Computed values

## monoclinic SnCs2Se3 in C2/m
r²SCAN+rVV10 results
unit-cell volume: 943.0 Å³
number of formula units Z: 4
volume per atom: 39.29 Å³

## tetragonal Al2Co3Ti in P4/mmm
DFT (PBEsol) results
unit-cell volume (Z = 1): 70.59 Å³

## monoclinic FeMnF6 in C2
r²SCAN+U results
unit-cell volume (Z = 4): 403.5 Å³
volume per atom: 12.61 Å³

## orthorhombic tantalum pentoxide (Ta2O5) in Pbam
MACE-MPA-0 (machine-learned potential) results
remark: doubtful: it relaxed to a cell whose proportions differ from the given one's by over 8%
unit-cell volume: 243.2 Å³
number of formula units Z: 2

## tetragonal NiCuCa2Ge2 in P-4m2
MS-B86bl results
unit-cell volume (Z = 1): 119.5 Å³
volume per atom: 19.91 Å³

## rhombohedral KS3Cl in R3m
DFT (PBEsol) results
unit-cell volume (hexagonal axes, 15 atoms): 419.2 Å³
volume per atom: 27.95 Å³

## monoclinic Al2Se2ClBr in Cm
rVV10 results
unit-cell volume (12 atoms): 340.9 Å³

## rhombohedral In2Ga5P4Sb3 in R3m
DFT (r2SCAN) results
unit-cell volume (hexagonal axes, Z = 3): 1068 Å³